First-principles data

Task: estimate the r2SCAN+U shifted to the HSE06 gap result for rhombohedral Li₂CdCoF₆ (space group R3, rhombohedral).
Answer: refractive index in the long-wavelength limit 1.51, high-frequency relative permittivity 2.29, index of refraction at 589 nm 1.52, birefringence in the long-wavelength limit 0.012, double refraction for 589 nm light 0.012 and Abbe no. 68

Task: estimate the r2SCAN+rVV10 shifted to the HSE06 gap result for monoclinic CrPTeS₃ (space group C2/m, monoclinic).
Answer: refractive index in the long-wavelength limit 2.79, high-frequency relative permittivity 7.76, index of refraction at 589 nm 3.33, birefringence in the long-wavelength limit 0.542, double refraction for 589 nm light 0.978 and direct-transition absorption onset at α = 1 × 10⁴ cm⁻¹ 2.03 eV

Q: What does r2SCAN shifted to the HSE06 gap give for tetragonal BaZrN₂ (space group I-42d, tetragonal)?
A: The refractive index in the long-wavelength limit is 2.47, the high-frequency relative permittivity is 6.08, the index of refraction at 589 nm is 2.62, the birefringence in the long-wavelength limit is 0.111, the double refraction for 589 nm light is 0.130 and the Abbe no. is 12.

Task: estimate the r2SCAN+U+rVV10 shifted to the HSE06 gap result for MoSe2Cl12 (space group Fdd2).
Answer: refractive index in the long-wavelength limit 2.25, high-frequency relative permittivity 5.05, index of refraction at 589 nm 2.46, birefringence in the long-wavelength limit 0.090, double refraction for 589 nm light 0.125 and direct-transition absorption onset at α = 1 × 10⁴ cm⁻¹ 2.39 eV

Task: estimate the r2SCAN+rVV10 shifted to the HSE06 gap result for C18H13NO (space group C2/c).
Answer: refractive index in the long-wavelength limit 1.87, high-frequency relative permittivity 3.50, index of refraction at 589 nm 1.94, birefringence in the long-wavelength limit 0.335, double refraction for 589 nm light 0.419 and Abbe no. 15

Task: estimate the r2SCAN shifted to the HSE06 gap result for triclinic Rb₂F₁₃ (space group P-1, triclinic).
Answer: refractive index in the long-wavelength limit 1.58, high-frequency relative permittivity 2.49, index of refraction at 589 nm 1.63, birefringence in the long-wavelength limit 0.432, double refraction for 589 nm light 0.499 and Abbe no. 16

Task: estimate the r2SCAN shifted to the HSE06 gap result for Y3CmV4O16 (space group C222).
Answer: refractive index in the long-wavelength limit 2.01, high-frequency relative permittivity 4.05, index of refraction at 589 nm 2.06, birefringence in the long-wavelength limit 0.154, double refraction for 589 nm light 0.166 and Abbe no. 31

Task: estimate the r2SCAN+rVV10 shifted to the HSE06 gap result for trigonal BaSr₂Sb₂ (space group P-3m1, trigonal).
Answer: refractive index in the long-wavelength limit 2.66, high-frequency relative permittivity 7.10, index of refraction at 589 nm 3.40, birefringence in the long-wavelength limit 0.035, double refraction for 589 nm light 0.082 and direct-transition absorption onset at α = 1 × 10⁴ cm⁻¹ 2.13 eV

Task: estimate the r2SCAN+rVV10 shifted to the HSE06 gap result for Rb2SrI2Cl2 (space group I4/mmm).
Answer: refractive index in the long-wavelength limit 1.70, high-frequency relative permittivity 2.88, index of refraction at 589 nm 1.73, birefringence in the long-wavelength limit 0.030, double refraction for 589 nm light 0.034 and Abbe no. 30

Task: estimate the r2SCAN shifted to the HSE06 gap result for monoclinic FrSc₅S₈ (space group C2/m, monoclinic).
Answer: refractive index in the long-wavelength limit 2.45, high-frequency relative permittivity 6.01, index of refraction at 589 nm 2.64, birefringence in the long-wavelength limit 0.118, double refraction for 589 nm light 0.159 and direct-transition absorption onset at α = 1 × 10⁴ cm⁻¹ 2.97 eV

Task: estimate the r2SCAN+rVV10 shifted to the HSE06 gap result for orthorhombic MgTlSb (space group Pnma, orthorhombic).
Answer: refractive index in the long-wavelength limit 4.44, high-frequency relative permittivity 19.7, index of refraction at 589 nm 5.74, birefringence in the long-wavelength limit 0.285, double refraction for 589 nm light 0.451 and direct-transition absorption onset at α = 1 × 10⁴ cm⁻¹ 1.14 eV

Task: estimate the r2SCAN+U+rVV10 shifted to the HSE06 gap result for rhombohedral CsTl₂VCl₆ (space group R-3, rhombohedral).
Answer: refractive index in the long-wavelength limit 1.83, high-frequency relative permittivity 3.35, index of refraction at 589 nm 1.87, birefringence in the long-wavelength limit 0.018, double refraction for 589 nm light 0.026 and Abbe no. 24